DFT results

MnCu3Te4 (space group P-43m, cubic) was studied in DFT-LDA, where its MAE per unit volume (positive for easy-axis anisotropy) equals 0.000 MJ/m³, its orbital moment of the most magnetic element equals 0.121 μ_B, its Poisson's ratio (Voigt–Reuss–Hill average) equals 0.296, its longitudinal wave velocity of the polycrystalline aggregate equals 2.906 km/s, its transverse sound velocity v_t of the polycrystalline aggregate equals 1.564 km/s and its Debye characteristic temperature from elastic data equals 183.4 K.